First-principles data

amorphous MgAl2O4, interstitial H, mean over sites by r2SCAN (remark: the same calculation in HSE06 failed its lab check; a learned potential made the glass) -> trap level E$_t$ − E$_v$ (1+/0) 4.20 eV, trap level E$_t$ − E$_v$ (0/1−) 1.56 eV, trap level E$_t$ − E$_v$ (1+/1−) 2.88 eV
rhombohedral Al$_4$C$_3$ (space group R-3m, no. 166), C interstitial by HSE06 -> trap level E$_t$ − E$_v$ (4+/2+) 0.20 eV, trap depth E$_c$ − E$_t$ (4+/2+) 1.96 eV, trap level E$_t$ − E$_v$ (2+/1+) 0.22 eV, trap depth E$_c$ − E$_t$ (2+/1+) 1.93 eV, trap level E$_t$ − E$_v$ (1+/0) 0.75 eV, trap depth E$_c$ − E$_t$ (1+/0) 1.41 eV
Li8N2Te (space group I41md), interstitial Li by r2SCAN with HSE06 band edges -> trap level E$_t$ − E$_v$ (1+/0) 3.21 eV, trap depth E$_c$ − E$_t$ (1+/0) 0.18 eV
Ga$_2$Si$_2$O$_7$ (space group P2$_1$/c, no. 14), vanadium incorporated on the Ga sublattice by HSE06 -> trap level E$_t$ − E$_v$ (2+/1+) 0.32 eV, trap depth E$_c$ − E$_t$ (2+/1+) 5.51 eV, trap level E$_t$ − E$_v$ (1+/0) 2.52 eV, trap depth E$_c$ − E$_t$ (1+/0) 3.30 eV, trap level E$_t$ − E$_v$ (0/1−) 5.11 eV, trap depth E$_c$ − E$_t$ (0/1−) 0.71 eV
tetragonal Cu$_2$S, F incorporated on the S sublattice by DD-RSH-CAM (remark: further charges may be stable) -> trap level E$_t$ − E$_v$ (1+/1−) 1.20 eV, trap depth E$_c$ − E$_t$ (1+/1−) 0.57 eV
SrZr4(AsO4)6 (space group R-3), As on Zr's site, site 6c at 0 0 0.36 by HSE06 -> trap level E$_t$ − E$_v$ (1+/1−) 3.14 eV, trap depth E$_c$ − E$_t$ (1+/1−) 3.27 eV
zincite (ZnO), defect pair of N incorporated on the O sublattice and an O monovacancy by r2SCAN -> trap level E$_t$ − E$_v$ (2+/1+) -0.13 eV, trap level E$_t$ − E$_v$ (1+/1−) 1.15 eV
4H-SiC, defect pair of a C monovacancy and H at an interstitial site by r2SCAN -> trap level E$_t$ − E$_v$ (3+/1+) 0.40 eV, trap level E$_t$ − E$_v$ (1+/0) 1.53 eV, trap level E$_t$ − E$_v$ (0/1−) 2.22 eV
Al$_2$Se$_3$ (space group Cc, no. 9), Al monovacancy, crystallographic site 4a located at 0, 0.08, 0 by HSE06 -> trap level E$_t$ − E$_v$ (2−/3−) 2.27 eV, trap depth E$_c$ − E$_t$ (2−/3−) 0.70 eV
ordered AgGa$_{0.5}$Al$_{0.5}$O$_2$ (space group P-3m1, no. 164), Dy incorporated on the Ag sublattice by r2SCAN with HSE06 band edges (remark: further charges may be stable; 4f levels left out) -> trap level E$_t$ − E$_v$ (2+/1+) 1.99 eV, trap depth E$_c$ − E$_t$ (2+/1+) 0.44 eV, trap level E$_t$ − E$_v$ (1+/0) 2.35 eV, trap depth E$_c$ − E$_t$ (1+/0) 0.07 eV
ordered Sn$_{0.5}$Ge$_{0.5}$O$_2$ (space group Cmmm, no. 65), Tm incorporated on the Sn sublattice by r2SCAN with HSE06 band edges (remark: further charges may be stable; 4f levels left out) -> trap level E$_t$ − E$_v$ (0/1−) 0.78 eV, trap depth E$_c$ − E$_t$ (0/1−) 2.19 eV
CsNa$_8$B$_{21}$O$_{36}$ (space group I-4, no. 82), Cs monovacancy by HSE06 (remark: further charges may be stable) -> trap level E$_t$ − E$_v$ (0/1−) 0.87 eV, trap depth E$_c$ − E$_t$ (0/1−) 5.68 eV
t-ZrO$_2$, F at an interstitial site by HSE06 -> trap level E$_t$ − E$_v$ (3+/1+) 1.41 eV, trap depth E$_c$ − E$_t$ (3+/1+) 4.31 eV, trap level E$_t$ − E$_v$ (1+/1−) 2.08 eV, trap depth E$_c$ − E$_t$ (1+/1−) 3.64 eV
MgCd2Te3 (space group Cc), interstitial H by DD-RSH-CAM -> trap level E$_t$ − E$_v$ (1+/1−) 1.44 eV, trap depth E$_c$ − E$_t$ (1+/1−) 1.19 eV
monoclinic HfO$_2$ (space group P2$_1$/c, no. 14), defect pair of W incorporated on the Hf sublattice and an O interstitial by r2SCAN -> trap level E$_t$ − E$_v$ (0/1−) 2.71 eV
Zn$_2$P$_2$S$_6$ (space group C2/m, no. 12), H at an interstitial site by r2SCAN+rVV10 with HSE06 band edges -> trap level E$_t$ − E$_v$ (1+/1−) 1.66 eV, trap depth E$_c$ − E$_t$ (1+/1−) 1.52 eV
Al$_{17}$O$_{21}$N$_3$ (space group P1, no. 1), O interstitial by HSE06 -> trap level E$_t$ − E$_v$ (0/2−) 3.06 eV, trap depth E$_c$ − E$_t$ (0/2−) 2.81 eV
HgCdTe2 (space group P3m1), Cd vacancy by HSE06 (remark: further charges may be stable) -> trap level E$_t$ − E$_v$ (2+/2−) 0.26 eV, trap depth E$_c$ − E$_t$ (2+/2−) 0.35 eV
ordered Hf$_{0.75}$Zr$_{0.25}$O$_2$ (space group P1, no. 1), Cl incorporated on the O sublattice, crystallographic site 1a located at 0.34, 0.64, 0.6 by HSE06 (remark: further charges may be stable) -> trap level E$_t$ − E$_v$ (1+/1−) 5.15 eV, trap depth E$_c$ − E$_t$ (1+/1−) 0.63 eV
amorphous Y–O (40 at.% Y and 60 at.% O), Ta incorporated on the Y site, avg. over sites by HSE06 (remark: this method failed its lab check; a learned potential made the glass) -> trap level E$_t$ − E$_v$ (2+/0) 4.25 eV, trap depth E$_c$ − E$_t$ (2+/0) 0.93 eV
BaMg$_2$Sb$_2$ (space group P-3m1, no. 164), Ni incorporated on the Mg sublattice by HSE06 -> trap level E$_t$ − E$_v$ (0/1−) 0.60 eV, trap depth E$_c$ − E$_t$ (0/1−) 0.76 eV
cubic SrTiO3 (space group Pm-3m), Fe on Sr's site by HSE06 (remark: further charges may be stable; The perfect crystal gains by a distortion that a defect or a carrier set off in another calculation, so it is probably unstable at 0 K, and these numbers are for the undistorted form) -> trap level E$_t$ − E$_v$ (2+/1+) 0.64 eV, trap depth E$_c$ − E$_t$ (2+/1+) 2.70 eV, trap level E$_t$ − E$_v$ (1+/0) 1.98 eV, trap depth E$_c$ − E$_t$ (1+/0) 1.35 eV
TiSi$_2$O$_6$ (space group C2/c, no. 15), Si antisite on the Ti site by r2SCAN with HSE06 band edges -> trap level E$_t$ − E$_v$ (1+/0) 1.17 eV, trap depth E$_c$ − E$_t$ (1+/0) 4.04 eV
ordered Mg$_{0.5}$Zn$_{0.5}$Se (space group P-4m2, no. 115), Se monovacancy by r2SCAN+rVV10 with HSE06 band edges -> trap level E$_t$ − E$_v$ (2+/0) 1.56 eV, trap depth E$_c$ − E$_t$ (2+/0) 1.38 eV, trap level E$_t$ − E$_v$ (0/1−) 2.71 eV, trap depth E$_c$ − E$_t$ (0/1−) 0.23 eV
LuBiO$_3$ (space group Pnma, no. 62), N incorporated on the O sublattice, 8d: 0.18, 0.56, 0.67 by HSE06 (remark: further charges may be stable) -> trap level E$_t$ − E$_v$ (3+/2+) 0.62 eV, trap depth E$_c$ − E$_t$ (3+/2+) 3.34 eV, trap level E$_t$ − E$_v$ (2+/1−) 0.76 eV, trap depth E$_c$ − E$_t$ (2+/1−) 3.20 eV
4H-ZnS, S monovacancy, 2b site (1/3, 2/3, 0.44) by DD-RSH-CAM -> trap level E$_t$ − E$_v$ (2+/0) 1.94 eV, trap depth E$_c$ − E$_t$ (2+/0) 2.18 eV, trap level E$_t$ − E$_v$ (0/1−) 3.69 eV, trap depth E$_c$ − E$_t$ (0/1−) 0.43 eV, trap level E$_t$ − E$_v$ (1−/2−) 3.88 eV, trap depth E$_c$ − E$_t$ (1−/2−) 0.25 eV
CdIn4P4Se (space group R3m), Sn on In's site, site 3a at 0 0 0.8 by HSE06 -> trap level E$_t$ − E$_v$ (1+/0) 1.25 eV, trap depth E$_c$ − E$_t$ (1+/0) 0.00 eV
Sr$_7$GeN$_6$ (space group Pbcn, no. 60), S incorporated on the N sublattice, 8d: 0.17, 0.09, 1.0 by r2SCAN with HSE06 band edges (remark: further charges may be stable) -> trap level E$_t$ − E$_v$ (1+/0) 2.14 eV, trap depth E$_c$ − E$_t$ (1+/0) 0.01 eV
AuAsO4 (space group C2/c), interstitial As by HSE06 -> trap level E$_t$ − E$_v$ (3+/1+) 0.23 eV, trap depth E$_c$ − E$_t$ (3+/1+) 3.48 eV
Cs2Rb3Br5 (space group C2/m), interstitial Cs by HSE06 -> trap level E$_t$ − E$_v$ (1+/0) 4.99 eV, trap depth E$_c$ − E$_t$ (1+/0) 0.21 eV
CaGe(BO$_3$)$_2$ (space group R-3, no. 148), Ge antisite on the B site by HSE06 -> trap level E$_t$ − E$_v$ (1+/1−) 4.87 eV, trap depth E$_c$ − E$_t$ (1+/1−) 1.83 eV
zinc blende MgTe, Pr incorporated on the Mg sublattice by r2SCAN+rVV10 with HSE06 band edges (remark: further charges may be stable; 4f levels left out) -> trap level E$_t$ − E$_v$ (1+/0) 2.48 eV, trap depth E$_c$ − E$_t$ (1+/0) 0.85 eV